DFT results

We ran r2SCAN+rVV10 on VZrSnSe6 (#146) and found that its lowest optical phonon at the zone centre (negative if imaginary) is 52.85 cm⁻¹.
We ran rSCAN on CdGaPSe (R3m) and found that its hole mass (harmonic mean over directions) is 0.216 m_e.
We ran HSE06 + spin-orbit coupling on mobile holes (h⁺) in BaY2PdO5 (#127) and found that its Seebeck coefficient at 900 K (doping 1e+18 per cm³) is 851 μV/K, its Seebeck coefficient at 900 K (doping 1e+19 per cm³) is 652 μV/K, its Seebeck coefficient at 900 K (doping 1e+20 per cm³) is 454 μV/K and its Seebeck coefficient at 900 K (doping 1e+21 per cm³) is 257 μV/K.
We ran DFT-PBEsol on Zr2Nb2C3 (#12) and found that its formation energy is -0.82 eV per atom.